DFT results

With DFT-r2SCAN, we obtain for CrO6OsRb (P312) a Vzz at the Rb nucleus of -5.03 ×10²¹ V/m², an EFG asymmetry (Rb) of 0.04, a magnitude of the Rb quadrupole coupling constant of 16.2 MHz, a highest Rb NQR frequency of 8.11 MHz, a Vzz at the Cr nucleus of 0.44 ×10²¹ V/m² and an EFG asymmetry (Cr) of 0.62.
With DFT-r2SCAN, we obtain for B6ClNa3O10 (P2_12_12_1) a Vzz at the Cl nucleus of -2.82 ×10²¹ V/m², an EFG asymmetry (Cl) of 0.63, a magnitude of the Cl quadrupole coupling constant of 5.56 MHz and a highest Cl NQR frequency of 2.96 MHz.